DFT-HSE06 run on Ni2AuCu8 in C2/m, (001) face, 5.5 Å thick finished: E_vac − E_F = 4.32 eV
DFT-r2SCAN run on ordered Sn0.5Ge0.5 in P2_1/m, (11-1) face finished: E_vac − E_F = 4.21 eV
DFT-r2SCAN run on HfIrGe in Pnma, (100) face, 9.7 Å thick finished: E_vac − E_F = 3.16 eV
DFT-r2SCAN run on MgIr3Si7 in R-3c, (10-11) surface, ending in Si over Si, IrSi and Si finished: E_vac − E_F = 4.66 eV
DFT-r2SCAN run on LaMg4Cu2 in P4_2/mnm, (211) face finished: E_vac − E_F = 3.66 eV
DFT-r2SCAN run on Yb2Pb in P6_3/mmc, (11-20) face, top layer Yb2Pb, then Yb2Pb finished: E_vac − E_F = 3.22 eV
DFT-r2SCAN run on HoAu3Al7 in R-3c, (10-11) surface, ending in Al over Al and AuAl finished: E_vac − E_F = 4.37 eV
DFT-r2SCAN run on MgScZr2, thin film exposing the (110) face, ~9 Å thick, outermost Mg replaced by Cd finished: E_vac − E_F = 3.50 eV
DFT-r2SCAN run on HfVMo in Imma, (001) face finished: E_vac − E_F = 3.74 eV
DFT-r2SCAN run on Ti2Ni3P3 in Pnma, (102) surface, no spin finished: E_vac − E_F = 3.99 eV
DFT-r2SCAN run on Sc3S4 in I4/mmm, (100) face finished: E_vac − E_F = 3.71 eV
DFT-r2SCAN run on La2RuZn4 in P4/nmm, (100) surface, 3.5 Å film finished: E_vac − E_F = 3.82 eV